First-principles data

r²SCAN gives NaNbN2 (P2/c) a cell volume (Z = 2) of 97.12 Å³ and a volume per atom of 12.14 Å³.
r²SCAN gives InMn2Hf2 (Cmmm, no. 65) a cell volume (Z = 2) of 189.9 Å³.
r²SCAN gives RbLi6IrO6 (R-3m) a conventional cell volume (hexagonal axes) of 418.3 Å³, a number of atoms in the cell of 42 and a volume per atom of 9.960 Å³.
r2SCAN+U predicts that Mn2LiF6 (C2, no. 5) has a cell volume of 204.1 Å³ and a number of atoms in the cell of 18.
GGA-PBEsol gives LaF3 (P63/mmc) a unit-cell volume of 107.7 Å³, a number of atoms in the cell of 8 and a volume per atom of 13.46 Å³.
r²SCAN predicts that half-Heusler SnNiHf has a unit-cell volume (12 atoms) of 224.4 Å³ and a volume per atom of 18.70 Å³.
PET-OMAD-S (machine-learned potential) predicts that In3Ir2 (P-3m1, no. 164) has a volume of the unit cell (Z = 1) of 95.94 Å³ and a volume per atom of 19.19 Å³.
r²SCAN predicts that TlCa2Li (Fm-3m, no. 225) has a unit cell volume (16 atoms) of 454.9 Å³.
rVV10 gives Zr2CAs (R3m, no. 160) a unit cell volume (hexagonal axes, Z = 3) of 203.3 Å³.
GGA-PBEsol predicts that MgSr2BaO (P4/mmm, no. 123) has a unit cell volume (5 atoms) of 151.5 Å³.
GGA-PBEsol predicts that AlCo2Sc (Fm-3m, no. 225) has a unit cell volume of 204.5 Å³ and a number of atoms in the cell of 16.
SevenNet-0 (machine-learned potential) predicts that BiCd2SbO6 (R-3, no. 148) has a unit cell volume (hexagonal axes, 30 atoms) of 443.1 Å³ and a volume per atom of 14.77 Å³.